DFT results

Q: What does r2SCAN meta-GGA give for Ba2SrRhO6 (space group Fm-3m)?
A: The energy above the convex hull is 10 meV/atom, the cohesive energy of the solid is 5.01 eV per atom and the theoretical density is 5.97 g/cc.

Task: estimate the r2SCAN meta-GGA result for Ba3Si3ON5Cl (space group Cc).
Answer: energy above the convex hull 35 meV/atom, cohesive energy of the solid 5.48 eV per atom and theoretical density 4.73 g/cc

Q: What does r²SCAN+rVV10 give for triclinic SnSeCl (space group P1̄, #2)?
A: The energy above the convex hull is 93 meV/atom, the cohesive energy of the solid is 3.23 eV per atom, the theoretical density is 4.09 g/cc and the E_form (SOC) is -0.732 eV per atom.

Q: What does r²SCAN+U give for triclinic Na₃Ti₂VO₆ (space group P1̄, #2)?
A: The energy above the convex hull is 0.0 meV/atom and the theoretical density is 4.01 g/cc.

Q: What does r²SCAN+U+rVV10 give for monoclinic PbMnH₂Cl₈ (space group C2/m, #12)?
A: The energy above the convex hull is 54 meV/atom, the theoretical density is 3.29 g/cc and the E_form (SOC) is -0.877 eV per atom.

Experimentally, Na2W2O7 (Cmce) has a formation enthalpy of -574.8 kcal/mol (298 K).
Task: estimate the r2SCAN meta-GGA result for orthorhombic sodium ditungstate (Na₂W₂O₇) (space group Cmce, #64).
Answer: energy above the convex hull 0.0 meV/atom, cohesive energy of the solid 5.79 eV per atom, theoretical density 5.53 g/cc and E_form (SOC) -2.328 eV per atom

Task: estimate the r²SCAN+rVV10 result for monoclinic K₂CeCl₈ (space group C2/m, #12).
Answer: energy above the convex hull 39 meV/atom, cohesive energy of the solid 3.43 eV per atom and theoretical density 2.30 g/cc

Q: What does r²SCAN+rVV10 give for C17H11NO4 (space group P-1)?
A: The energy above the convex hull is 210 meV/atom, the cohesive energy of the solid is 5.46 eV per atom and the theoretical density is 1.60 g/cc.

Q: What does r²SCAN+rVV10 give for cubic Ca₃AsBr₃ (space group Pm3̄m, #221)?
A: The energy above the convex hull is 0.0 meV/atom, the cohesive energy of the solid is 4.07 eV per atom and the theoretical density is 3.54 g/cc.

Task: estimate the r²SCAN+rVV10 result for Rb2EuCl5 (space group Pnma).
Answer: energy above the convex hull 0.0 meV/atom, cohesive energy of the solid 3.73 eV per atom and theoretical density 3.62 g/cc

Task: estimate the r2SCAN meta-GGA result for monoclinic Sr₃PdGa₁₀O₂₀ (space group C2/m, #12).
Answer: energy above the convex hull 0.0 meV/atom, cohesive energy of the solid 4.98 eV per atom and theoretical density 5.24 g/cc

Task: estimate the r²SCAN+rVV10 result for MgCd2Te3 (space group Cc).
Answer: energy above the convex hull 2 meV/atom, cohesive energy of the solid 2.68 eV per atom, theoretical density 5.12 g/cc and E_form (SOC) -0.677 eV per atom

Task: estimate the r²SCAN+rVV10 result for monoclinic Tl₂Ce₂MnSe₆ (space group C2/m, #12).
Answer: energy above the convex hull 83 meV/atom, cohesive energy of the solid 4.27 eV per atom, theoretical density 6.13 g/cc and E_form (SOC) -1.239 eV per atom

Q: What does r2SCAN meta-GGA give for RbNaNiP2 (space group Cmcm)?
A: The energy above the convex hull is 0.0 meV/atom, the cohesive energy of the solid is 3.22 eV per atom and the theoretical density is 3.43 g/cc.

In experiments on PrVO4 (I41/amd), the density is 4820 kg/m³.
Task: estimate the r2SCAN meta-GGA result for tetragonal praseodymium orthovanadate (space group I4₁/amd, #141) (remark: 4f levels left out).
Answer: energy above the convex hull 0.0 meV/atom and theoretical density 4.77 g/cc

Q: What does r2SCAN meta-GGA give for orthorhombic Na₂Pd(NO₂)₄ (space group Pna2₁, #33)?
A: The energy above the convex hull is 88 meV/atom, the cohesive energy of the solid is 3.89 eV per atom and the theoretical density is 2.85 g/cc.

Task: estimate the r²SCAN+rVV10 result for orthorhombic Cs₂ZrSe₃ (space group Cmcm, #63).
Answer: energy above the convex hull 0.0 meV/atom, cohesive energy of the solid 4.25 eV per atom and theoretical density 4.47 g/cc

Task: estimate the r²SCAN+rVV10 result for cubic Cs₂CaGeCl₆ (space group Fm3̄m, #225).
Answer: energy above the convex hull 30 meV/atom, cohesive energy of the solid 3.69 eV per atom and theoretical density 3.26 g/cc

Task: estimate the r²SCAN+rVV10 result for trigonal GaGeSbSe (space group P3m1, #156).
Answer: energy above the convex hull 73 meV/atom, cohesive energy of the solid 3.41 eV per atom, theoretical density 5.22 g/cc and E_form (SOC) -0.264 eV per atom

Task: estimate the r²SCAN+U result for monoclinic MnP₂O₇ (space group P2₁/c, #14).
Answer: energy above the convex hull 14 meV/atom and theoretical density 3.21 g/cc

Task: estimate the r2SCAN meta-GGA result for monoclinic LaSe₂F (space group C2/m, #12).
Answer: energy above the convex hull 74 meV/atom, cohesive energy of the solid 4.91 eV per atom and theoretical density 5.72 g/cc

Task: estimate the r²SCAN+U result for TlCuPdF5 (space group Imma).
Answer: energy above the convex hull 19 meV/atom, theoretical density 6.29 g/cc and E_form (SOC) -1.718 eV per atom

Q: What does r2SCAN meta-GGA give for orthorhombic BaLaBiO₄ (space group Imma, #74)?
A: The energy above the convex hull is 111 meV/atom, the cohesive energy of the solid is 5.35 eV per atom, the theoretical density is 6.51 g/cc and the E_form (SOC) is -2.479 eV per atom.

As measured, SrMgF4 (Cmcm) has a density of 3.9 g/cm³ (X-ray density, X-ray powder diffraction).
Q: What does r2SCAN meta-GGA give for orthorhombic strontium magnesium fluoride (SrMgF₄) (space group Cmcm, #63)?
A: The energy above the convex hull is 54 meV/atom, the cohesive energy of the solid is 5.15 eV per atom and the theoretical density is 3.85 g/cc.